DFT results

crystal; space group; theory; r2SCAN superconducting critical temperature from the anisotropic Eliashberg equations [K]
ZrTaN; P4/nmm; anisotropic Eliashberg theory in r²SCAN; 4.7
NaAuIn2; Cmcm; anisotropic Eliashberg theory in r²SCAN; 0.1